Simulation summary

1. PdNi$_2$CoSc$_4$ (R$\bar{3}$m): r²SCAN absolute value of eQV_zz/h at the nickel nucleus 1.31 MHz, highest Ni NQR frequency 0.653 MHz, V$_{zz}$(Pd) -1.99 ×10²¹ V/m², EFG asymmetry parameter η at the Pd site 0.00, absolute value of eQV_zz/h at the palladium nucleus 31.7 MHz, highest Pd NQR frequency 9.52 MHz
2. ScKRb$_2$Br$_6$ (C2/m): r2SCAN+rVV10 distance to the convex hull 22 meV atom⁻¹, cohesion energy 3.56 eV atom⁻¹, calculated density 3.46 g cm⁻³
3. Zn$_5$Ba$_2$Si (Cmcm): r²SCAN V$_{zz}$(Si) -1.71 ×10²¹ V/m², EFG asymmetry parameter η at the Si site 0.36
4. Gd2H4Se (R-3m): r²SCAN m$_e$* (DOS) 4.4 m0, 300 K effective density of conduction-band states N$_C$ 2.3e+20 cm⁻³, spacing of the two lowest conduction bands in the spin channel of the CBM 0.02 eV, effective mass of holes 0.27 m0, m*$_{DOS}$,h 0.42 m0, valence band effective density of states N$_v$ at 300 K 6.9e+18 cm⁻³
5. ordered In$_{1.5}$Ga$_{0.5}$O$_3$ (R$\bar{3}$), neutral indium vacancy, In-rich regime: r²SCAN E$_f$ (unrelaxed) 10.17 eV, change in total magnetic moment 1 μB
6. Bi₃AlO₆ (Cmc2₁): r2SCANh theoretical E$_g$ 3.80 eV
7. UBi$_2$Rb$_2$S$_6$ (C2/m): r2SCAN+rVV10 shifted to the HSE06 gap RI (λ = 589 nm, ⊥ ab plane) 2.24, refractive index along the b axis at 589 nm 2.52, refractive index n along [100] at λ = 589 nm 2.54
8. a-As–Sb–Se (14 at.% As, 25 at.% Sb and 61 at.% Se): r2SCAN+rVV10 (remark: a learned potential made the glass) mass density (ρ) 4.95 g cm⁻³
9. Y$_3$TmTl$_4$S$_8$ (R$\bar{3}$m): HSE (remark: 4f levels left out) theoretical E$_g$ 1.98 eV
10. NaFe2Cl8 (C2/m): r2SCAN+U+rVV10 minimum iron–chlorine bond distance d$_{min}$ 2.18 Å, minimum sodium–chlorine bond distance d$_{min}$ 2.76 Å
11. Rb2CaH4 (I4/mmm), holes: HSE06+SOC Seebeck coefficient at 900 K and a carrier concentration of 1e+18 cm⁻³ 812 μV K⁻¹, Seebeck coefficient at 900 K and a carrier concentration of 1e+19 cm⁻³ 614 μV K⁻¹, Seebeck coefficient at 900 K and a carrier concentration of 1e+20 cm⁻³ 415 μV K⁻¹, Seebeck coefficient at 900 K and a carrier concentration of 1e+21 cm⁻³ 218 μV K⁻¹
12. CoAgF$_3$ (01$\bar{1}$2) (R$\bar{3}$c), AgF-terminated, with F beneath, from the bulk band edges: r2SCAN+U surface ionization potential (IP) 6.16 eV